Calculated properties

1. La2CCl (space group R-3m): DFT (r2SCAN) magnetic moment per formula unit 0.00 μB
2. Zr3PdS6 (space group P31m): DFT (r2SCAN) total spin moment per formula unit 0.00 μB
3. TaCuO3 (space group R-3c): r2SCAN+U magnetic moment 0.00 μB/formula unit
4. LiMoO3(OH)·H2O (space group P2_1): r2SCAN+rVV10 net magnetic moment 0.00 μB per formula unit
5. In3Ti13 (space group P-6m2): DFT (r2SCAN) (remark: the magnetic order is undecided) magnetic moment per formula unit 0.14 μB
6. Sr3CoPtO5 (space group C2/c): r2SCAN+U magnetic moment 0.00 μB/formula unit
7. Tc2CdO4 (space group Fd-3m): DFT (r2SCAN) magnetic moment 4.02 μB/formula unit
8. CdCuBaF7 (space group P2_1/c): r2SCAN+U total magnetic moment per formula unit 0.00 μB
9. Mn2PtNi3 (space group P4/mmm): DFT-PBEsol (remark: another spin order may be lower) total spin moment 7.79 μB/formula unit
10. Mg6As (space group C2/m): DFT (r2SCAN) net magnetic moment 0.00 μB per formula unit
11. Ti16PtZn15O48 (space group P1): r2SCANh net magnetic moment 0.00 μB per formula unit
12. Li5ZnN4 (space group P4/m): DFT (r2SCAN) total spin moment per formula unit 0.00 μB
13. Cs4Rb2O6 (space group Immm): DFT (r2SCAN) net moment per formula unit 0.00 μB
14. AlNiRuMn (space group F-43m): mBEEF magnetic moment 4.08 μB/formula unit
15. AgBa (space group Cmcm): DFT (r2SCAN) total magnetic moment 0.00 μB/formula unit
16. LiNO3·H2O (space group P1): vdW-DF3-opt2 net moment 0.00 μB/formula unit
17. Heusler MnCo2Si (space group Fm-3m): LAK total spin moment per formula unit 5.01 μB
18. Mn4V5C2 (space group I4/mmm): DFT (r2SCAN) magnetic moment 4.05 μB/formula unit
19. Pu2BiSb (space group P4/mmm): PBEsol+SOC (remark: another spin order may be lower) total spin moment per formula unit 9.43 μB
20. AlAuTi (space group P6_3/mmc): DFT (r2SCAN) total magnetic moment per formula unit 0.00 μB
21. TiGdO3 (space group Pnma): PBEsol+U+SOC total spin moment 7.02 μB/formula unit
22. TlSe-type InTlTe2: DFT (r2SCAN) total spin moment 0.00 μB/formula unit
23. Hf7NiSrO16 (space group P1): DFT (r2SCAN) (remark: the magnetic order is undecided) net magnetic moment per f.u. 2.0 Bohr magnetons
24. IrOs2YB2 (space group Cmmm): DFT-PBE magnetic moment 0.00 μB/formula unit